Computed values

* CsAsTeO6 [P312]: DFT-r2SCAN average atomic basin volume of cesium from Bader analysis 37.0 Å3, average atomic basin volume of arsenic from Bader analysis 6.1 Å3, average atomic basin volume of tellurium from Bader analysis 8.8 Å3, average atomic basin volume of oxygen from Bader analysis 15.1 Å3
* amorphous Sb28Se35Si27Te10: r²SCAN+rVV10 (remark: a learned potential made the glass) material density 4.42 g/cc
* BiO(NO3) [P21/m]: optB86b-vdW cell volume per atom 15.8 Å³ per atom
* 6H-ZnS, P incorporated on the S sublattice (P_S), site 2b at 1/3 2/3 0.29: r²SCAN with HSE06 band edges acceptor ionization energy (−/0) 1.00 eV, E_CBM - E(−/0) 2.40 eV [experiment: ZnS (phase not stated): defect level above the valence band = 0.55 eV (for P, acceptor)]
* MgInAlTe4 [I-4]: AFQMC on the volume (with the RPA's size correction) B0 (AFQMC) 29.5 GPa, V0 (AFQMC) 33.35 Å³ per atom, relative change in cell volume on going from DFT to auxiliary-field QMC -2.9 %
* V1.75Nb0.25O5 [C2/c], random alloy: DFT-r2SCAN cell volume per atom 10.5 Å³ per atom
* BiScO3 [R3c], F incorporated on the O sublattice (F_O): r²SCAN with HSE06 band edges ZPL position for hole capture by a center of charge 0 3.44 eV, relaxation energy for hole capture in charge state 0 1.56 eV, mean energy of the phonons coupled to hole capture by a centre of charge 0 31 meV, lower bound on the Huang–Rhys factor S for hole capture in charge state 0 50.4, classical NMP hole-capture barrier (initial charge state 0) 0.57 eV, emission peak energy for radiative hole capture in charge state 0 1.89 eV
* K2PtI6 [P4/mnc]: r²SCAN+rVV10 average atomic basin volume of potassium from Bader analysis 23.2 Å3, average atomic basin volume of platinum from Bader analysis 18.6 Å3, average atomic basin volume of iodine from Bader analysis 44.6 Å3
* Ca3Ta4N8 [R-3m]: DFT-r2SCAN cell volume per atom 12.6 Å³ per atom
* NaGaSiO4 [I-4]: DFT-r2SCAN conduction-band effective mass 0.46 m_0
* KY2CuS4 [Cmcm]: DFT-HSE06 calculated minimum direct band gap 2.13 eV, D_calc 3.71 g/cc, energy relative to competing phases -15 meV/atom
* tetragonal MnCuAs [P4/nmm]: DFT-r2SCAN 1D u_rms(Mn) at 0 K 0.050 Å, 1D u_rms(Cu) at 0 K 0.050 Å, 1D u_rms(As) at 0 K 0.041 Å
* YO(NO3) [Aem2]: r²SCAN+rVV10 shifted to the HSE06 gap n (E ∥ a, λ = 589 nm) 1.85, refractive index along the b axis at 589 nm 1.88, index of refraction along c at a wavelength of 589 nm 1.76
* Mg(0001) on Sc2Si2O7(110) (thortveitite structure): r²SCAN+rVV10 with HSE06 band edges Schottky barrier to the conduction band 1.12 eV
* Bi2(CO3)3 [I213], electrons: HSE06 + SOC thermoelectric power at 600 K and a carrier density of 1e+18 cm⁻³ -710 μV K⁻¹, thermoelectric power at 600 K and a carrier density of 1e+19 cm⁻³ -511 μV K⁻¹, thermoelectric power at 600 K and a carrier density of 1e+20 cm⁻³ -314 μV K⁻¹, thermoelectric power at 600 K and a carrier density of 1e+21 cm⁻³ -126 μV K⁻¹
* MnMo2Se4S2 [Cc]: r²SCAN+rVV10 C11 44.4 GPa, C12 13.4 GPa, C13 13.8 GPa, C22 165 GPa, C23 37.0 GPa, C33 166 GPa
* Cu4Rh2TiAl5 [I4/mmm]: DFT-r2SCAN (remark: doubtful: the cell and its end members may not have kept one structure) Cu2RhAl3–Cu2RhTi3 mixing energy (P4/mmm endmembers as reference) -55.41 meV/atom
* Ba3Au2Zn [P4/mmm]: DFT-r2SCAN imaginary part of the interband dielectric function at 3 eV 2.4, imaginary part of the interband dielectric function at 5 eV 4.5
* Na3Ir(NO2)6 [R-3m]: DFT-HSE06 calculated minimum direct band gap 4.42 eV, calculated band gap with SOC 4.35 eV, calculated spin-orbit-corrected direct band-gap energy 4.35 eV
* Ti4AuZn3 [Pmma]: DFT-r2SCAN titanium 3d occupation number per atom 3.1, Ti 3d-band center vs. EF (occupied states) -1.51 eV, gold 5d occupation number per atom 9.5, Au 5d-band center vs. EF (occupied states) -5.39 eV, zinc 3d occupation number per atom 9.9, Zn 3d-band center vs. EF (occupied states) -7.31 eV
* FePS [P21/c], (010) surface, ending in PS over 2 Fe: DFT-r2SCAN outward relaxation of surface S atoms relative to the slab center 0.04 Å, outward relaxation of surface P atoms relative to the slab center -0.07 Å
* MnPSe4 [C2/m], at 600 K: r²SCAN+rVV10 third-order force as a percentage of the second-order force for classical thermal displacements 24, percent 4-phonon contribution to τ⁻¹ of heat-carrying phonons 8, off-diagonal contribution to lattice thermal conductivity in percent 4
* Cs3Ti2Br9 [Cmc21]: r²SCAN+U+rVV10 average atomic basin volume of cesium from Bader analysis 37.4 Å3, average atomic basin volume of titanium from Bader analysis 10.3 Å3, average atomic basin volume of bromine from Bader analysis 36.9 Å3
* BaCrWO6 [C2]: r²SCAN+U TC 35 K, TMF 59 K, TCW 59 K, magnon bandwidth W 23 meV, Dsw 35 meV Å², exchange stiffness 0.22 pJ/m
* YMg2Pt2 [I4/mmm]: DFT-r2SCAN DOS(EF) (with SOC) 0.45 per eV per atom, cohesive energy with SOC 4.46 eV atom⁻¹
* α-V2O5 [Pmmn], (100) surface, 3.5 Å film: HISS surface ionization energy 9.54 eV
* KAcTe2 [P63/mmc]: r²SCAN+rVV10 electron effective mass mn* (density of states) 1.2 m_0, effective density of states for electrons at T = 300 K 3.5e+19 per cm³, gap to the next-higher conduction band 0.25 eV, effective mass (holes) 0.86 m_0, m*_DOS,h 3.5 m_0, 300 K effective density of valence-band states NV 1.6e+20 per cm³
* Ca2AcCuS4 [Cmcm]: DFT-r2SCAN dNN(Cu–S) 2.33 Å, dNN(Ca–S) 2.76 Å, dNN(Ac–S) 3.01 Å
* Sn2GeSi [C2]: DFT-PBEsol lowest Γ-point phonon frequency excluding acoustic modes (imaginary reported as negative) 50.35 1/cm
* CoNi2Cu [P4/mmm]: DFT-r2SCAN dNN(Co–Ni) 2.44 Å, dNN(Cu–Cu) 2.48 Å
* CeIrAlH2 [P63/mmc]: DFT-r2SCAN dNN(Ir–H) 1.68 Å, dNN(Al–H) 2.49 Å, dNN(Ce–H) 2.57 Å
* In2Sn [C2/m]: DFT-r2SCAN reflectance at a wavelength of 450 nm 85 %, reflectance at a wavelength of 550 nm 86 %, reflectance at a wavelength of 633 nm 85 %, reflectance at a wavelength of 650 nm 84 %